Simulation summary

compound  symmetry  theory  remark  result
CuFeV4O12  C2, #5  r2SCAN+U and HSE06  -  high-frequency dielectric constant 5.37; ionic contribution to the dielectric constant 6.67; real part of the refractive index 2.32; birefringence δ 0.152; below-gap reflectance 0.158; optical polarizability 33.8 Å³ per formula unit
ZrTiW  Imma  DFT-r2SCAN  -  elastic stiffness C44 44.7 GPa; elastic stiffness C55 15.1 GPa; elastic stiffness C66 31.4 GPa
Zr3Nb2Ge3  P63/mcm, #193  DFT-r2SCAN  -  formation enthalpy -0.80 eV per atom
TiNiIrZn  I-4m2, #119  DFT-r2SCAN  -  ω_p (E ∥ a) 2.2 eV; Drude plasma energy ħω_p in the c direction 7.4 eV
Sc2FeSnSi  C2/m, #12  DFT-r2SCAN  -  N(E_F) with SOC 0.48 per eV per atom
Fr4NaCl5  R-3m, #166  r2SCAN+rVV10  -  zz component of the Na electric-field-gradient tensor in its principal axis system 0.71 ×10²¹ V/m²; asymmetry parameter η of the Na EFG tensor 0.00; unsigned quadrupole coupling constant (QCC) of Na 1.79 MHz; highest ν_NQR(Na) 0.894 MHz
Ni2Pt8Ge  C2/m, #12  DFT-r2SCAN  -  unsigned quadrupole coupling constant (QCC) of Ge 28.8 MHz; highest ν_NQR(Ge) 4.44 MHz
Pnma Sb2Se3(101) on I4/mmm Bi2O2Se(103)  -  r2SCAN+rVV10 with HSE06 band edges  -  valence band lineup (Sb2Se3 measured from Bi2O2Se) 0.21 eV
sodalite-type Li4Be3(AsO4)3Cl  -  r2SCAN shifted to the HSE06 gap  -  optical absorption edge at 10 μm⁻¹ (direct transitions only) 7.40 eV; α at 589 nm (direct transitions only) 0.00 per μm; ideal solar cell efficiency for a 0.5 μm thick absorber with direct absorption only 0.0 %
Tl3Pm2YSe6  C2/m, #12  r2SCAN+rVV10  -  electron DOS mass m_de 2.7 m₀; N_C (300 K) 1.1e+20 per cm³; energy separation to the next conduction band 0.14 eV; m_h* 0.28 m₀; valence band DOS mass 0.30 m₀; effective density of states at the valence band edge at 300 K 4.1e+18 per cm³
a-Al2O3–TaSi interface  -  DFT-r2SCAN  a learned potential made the glass  vacuum work function of the electrode cleaved from the insulator 4.33 eV; work of separation with slabs frozen at the interface geometry 1.46 J m⁻²
Ca2Ir4Ge3Si  P-4m2, #115  DFT-r2SCAN  -  optical reflectivity R at 450 nm 49 %; optical reflectivity R at 550 nm 52 %; optical reflectivity R at 633 nm 56 %; optical reflectivity R at 650 nm 57 %
Hf3Zr3Mo4N6S8Br4F2  P3, #143  DFT-HSE06  -  theoretical min. direct gap 2.25 eV
Mg2Sn3  Imma  DFT-r2SCAN  -  unscreened Drude plasma energy 7.91 eV; lowest bare plasma energy over all polarisations 7.44 eV; lowest bulk plasmon energy 13.30 eV; −Re(ε)/Im(ε) at a wavelength of 633 nm 3.8; solar absorptance of an opaque sample 15 %; fraction of daylight transmitted by a 10-nm-thick film 39 %
RbCaGeBr5  C2/c, #15  r2SCAN+rVV10  -  Bader partial charge averaged over Rb sites 0.86 e; Bader partial charge averaged over Ca sites 1.57 e; Bader partial charge averaged over Ge sites 1.01 e; Bader partial charge averaged over Br sites -0.69 e
Sc5SiS4  I4/m, #87  DFT-r2SCAN  -  volume-normalised absorption cross-section of a small spherical particle in water over 400–700 nm 19 μm²/μm³; volume-normalised absorption cross-section of a small spherical particle in water over 700–1350 nm 20 μm²/μm³